{"formula": "ramsdellite-type titanium dioxide", "xc": "TASK", "computed Eg,dir^TASK − Eg,fund^TASK [eV]": 0.08}
{"formula": "P2SeS4", "sg": "C2/c, #15", "xc": "TASK", "computed Eg,dir^TASK − Eg,fund^TASK [eV]": 0.14}
{"formula": "orthorhombic germanium disulfide", "xc": "TASK", "computed Eg,dir^TASK − Eg,fund^TASK [eV]": 0.08}